Calculated properties

r2SCAN with spin–orbit coupling predicts that C12H8MnN2Se3Sn (P-1) has a magnetic anisotropy energy density of 0.038 MJ/m³ and a MAE of 0.090 meV per magnetic atom.
r2SCAN with spin–orbit coupling gives VFe2Co (P4/mmm) a magnetic anisotropy energy density of 0.15 MJ/m³, a MAE of 0.011 meV per magnetic atom, an anisotropy field of 0.30 T, a magnetic hardness parameter √(K/(μ₀M_s²)) of 0.35, a BH_max limit of 222 kJ/m³ and a spin magnetization μ₀M of 1.24 T.
r2SCAN with spin–orbit coupling gives RbBe2CrF8 (R-3) a magnetic anisotropy energy density of -0.027 MJ/m³, a MAE of -0.027 meV per magnetic atom and a spin magnetization μ₀M of 0.22 T.
r2SCAN with spin–orbit coupling predicts that Ni14PtAl (Amm2) has a magnetic anisotropy energy density of 0.21 MJ/m³, an anisotropy field of 0.83 T, a magnetic hardness parameter √(K/(μ₀M_s²)) of 0.81, a BH_max limit of 80 kJ/m³ and a spin magnetization μ₀M of 0.63 T.
r2SCAN with spin–orbit coupling gives MnRu3Al4 (I4/mmm) a magnetic anisotropy energy density of 0.32 MJ/m³ and a MAE of 0.21 meV per magnetic atom.
r2SCAN with spin–orbit coupling predicts that Ni6PtGa (P-6m2) has a magnetic anisotropy energy density of -1.41 MJ/m³, a MAE of -0.12 meV per magnetic atom and a spin magnetization μ₀M of 0.46 T.
r2SCAN with spin–orbit coupling gives FeNi4Zn (C2/m) a magnetic anisotropy energy density of 0.31 MJ/m³, an anisotropy field of 0.89 T, a magnetic hardness parameter √(K/(μ₀M_s²)) of 0.71, a BH_max limit of 150 kJ/m³ and a spin magnetization μ₀M of 0.87 T.
r2SCAN with spin–orbit coupling predicts that Ra2InRuO6 (Fm-3m) has a magnetic anisotropy energy density of 0.35 MJ/m³.